Calculated properties

r2SCAN+rVV10 gives BaCaZnP2 [Cmc21] a maximum phonon frequency of 341 cm-1, a highest Γ-point LO phonon wavenumber of 341 cm-1, a phonon band centre of 171 cm-1, a ΘD from the first moment of the phonon DOS of 328 K, a largest gap in the phonon spectrum of 0 cm-1 and a zero-point energy correction of 31.8 meV atom⁻¹.